Computed values

- rhombohedral Sn<sub>5</sub>C<sub>4</sub>Ge (R3m): DFT-PBEsol unit-cell volume (hexagonal axes) 557.9 Å³, number of formula units Z 3
- tetragonal Na<sub>2</sub>NiCl<sub>5</sub> (I4mm): MACE-MPA-0 (machine-learned potential) (remark: doubtful: it relaxed to a cell whose proportions differ from the given one's by over 8%) unit cell volume 478.4 Å³, number of formula units Z 2
- tetragonal HfNiSi<sub>2</sub> (P4/mmm): DFT-PBEsol volume of the unit cell (4 atoms) 55.50 Å³
- orthorhombic MoSe<sub>3</sub> (Immm): r2SCAN+rVV10 volume of the conventional unit cell 489.0 Å³, number of formula units Z 4
- orthorhombic Ir<sub>3</sub>PtAl<sub>4</sub> (Pmmm): DFT-HSE06 unit-cell volume (Z = 1) 108.8 Å³
- cubic LiCdAuSn (F-43m): DFT-r2SCAN cell volume (Z = 4) 307.1 Å³
- orthorhombic ordered K<sub>0.5</sub>Na<sub>0.5</sub>C (Pnma): DFT-r2SCAN cell volume 304.3 Å³, number of atoms in the cell 16, volume per atom 19.02 Å³
- trigonal In<sub>6</sub>P<sub>3</sub>BiSb<sub>2</sub> (P3m1): DFT-r2SCAN unit-cell volume (Z = 1) 369.2 Å³